First-principles data

Task: estimate the r²SCAN+rVV10 result for the (201̄) surface of Cu₂Al₂Te₃Se (space group No. 5) (Cu-terminated, with Se beneath, from the bulk band edges).
Answer: surface electron affinity 3.61 eV